DFT results

1. hexagonal BaLa2In6 (P6/mmm, hexagonal): r2SCAN energy above the hull (EAH) 68 meV/atom, cohesive energy (E_coh) 3.30 eV/atom, density of states at the Fermi level 0.55 per eV per atom, bare Sommerfeld coefficient 11.79 mJ/(mol K²), calculated density 6.84 g/cm^3
2. orthorhombic Ca2Pt2Cd (Immm, orthorhombic): r2SCAN energy above the hull (EAH) 0.0 meV/atom, cohesive energy (E_coh) 4.21 eV/atom, density of states at the Fermi level 0.41 per eV per atom, bare Sommerfeld coefficient 4.80 mJ/(mol K²), calculated density 8.69 g/cm^3, formation energy per atom including spin-orbit coupling -0.861 eV/atom
3. Sc8Te4Se3S (R-3m): r2SCAN energy above the hull (EAH) 54 meV/atom, cohesive energy (E_coh) 4.83 eV/atom, density of states at the Fermi level 0.43 per eV per atom, bare Sommerfeld coefficient 16.3 mJ/(mol K²), calculated density 5.26 g/cm^3, formation energy per atom including spin-orbit coupling -1.588 eV/atom
4. orthorhombic La5CoSi2 (Pbam, orthorhombic): r2SCAN energy above the hull (EAH) 0.0 meV/atom, cohesive energy (E_coh) 4.69 eV/atom, density of states at the Fermi level 0.70 per eV per atom, bare Sommerfeld coefficient 13.28 mJ/(mol K²), calculated density 5.98 g/cm^3
5. Ti4ZnInN2 (P-6m2): r2SCAN energy above the hull (EAH) 18 meV/atom, cohesive energy (E_coh) 5.20 eV/atom, density of states at the Fermi level 0.49 per eV per atom, bare Sommerfeld coefficient 9.28 mJ/(mol K²), calculated density 6.08 g/cm^3
6. SrFeZnGa2 (P4/mmm): r2SCAN energy above the hull (EAH) 146 meV/atom, cohesive energy (E_coh) 2.97 eV/atom, density of states at the Fermi level 0.12 per eV per atom, bare Sommerfeld coefficient 1.45 mJ/(mol K²), calculated density 5.66 g/cm^3
7. monoclinic Pd2GaAl8 (C2/m, monoclinic): r2SCAN energy above the hull (EAH) 77 meV/atom, cohesive energy (E_coh) 3.92 eV/atom, density of states at the Fermi level 0.22 per eV per atom, bare Sommerfeld coefficient 5.7 mJ/(mol K²), calculated density 4.70 g/cm^3
8. orthorhombic La2MgIr2Al (Ibam, orthorhombic): r2SCAN energy above the hull (EAH) 36 meV/atom, cohesive energy (E_coh) 5.30 eV/atom, density of states at the Fermi level 0.62 per eV per atom, bare Sommerfeld coefficient 8.76 mJ/(mol K²), calculated density 8.96 g/cm^3, formation energy per atom including spin-orbit coupling -0.720 eV/atom